Computed values

Task: estimate the r²SCAN result for Zr₂Ti intermetallic [Cmcm].
Answer: 4d-projected electron count per Zr site in the occupied bands 3.2, centroid of the occupied Zr 4d PDOS (E_F = 0) -1.57 eV, 3d-projected electron count per Ti site in the occupied bands 2.8 and centroid of the occupied Ti 3d PDOS (E_F = 0) -1.29 eV

Q: What does r²SCAN+rVV10 give for Cl2 La2 Se1 [R-3m]?
A: The interband ε_2 at 0.5 eV is 5.2, the interband ε_2 at 0.75 eV is 1.8, the interband ε_2 at 1 eV is 1.1, the interband ε_2 at 1.25 eV is 3.0, the interband ε_2 at 1.5 eV is 4.8 and the interband ε_2 at 2 eV is 7.3.

Q: What does r²SCAN give for chalcopyrite Ga₀.₅Al₀.₅N (at 300 K)?
A: The third-order anharmonic force in classically sampled thermal configurations as a percent of the harmonic force is 13, the percent 4-phonon contribution to τ⁻¹ of heat-carrying phonons is 2 and the coherence contribution to lattice thermal conductivity in percent is 0.00.

Q: What does r²SCAN + spin-orbit coupling give for MgFeIn₄ intermetallic [Pmma]?
A: The μ_orb of Fe (spins ∥ c) is 0.066 μ_B.

Task: estimate the HSE result for TaIr3Ga2 [P4/mmm] (at 5 GPa).
Answer: c33 452.2 GPa, c44 143.1 GPa, Voigt-Reuss-Hill Poisson ratio ν_VRH 0.305, polycrystalline P-wave velocity 5.197 km/s, aggregate shear-wave velocity V_S 2.751 km/s and θ_D^el 378.8 K

Q: What does r²SCAN+rVV10 give for Br1 I1 Pa1 [C2/m]?
A: The computed smallest direct band-gap energy E_g,dir is 0.33 eV and the computed band gap with SOC is 0.24 eV.

Q: What does r²SCAN shifted to the HSE06 gap give for strontium indium nitride (Sr₃InN₃) [P6₃/m]?
A: The index of refraction at 589 nm for light polarized perpendicular to the c-axis is 3.14 and the n_c(589 nm) is 2.52.

Task: estimate the r²SCAN result for Y₂Ga₃ intermetallic [I4/mmm].
Answer: formation enthalpy -0.48 eV atom⁻¹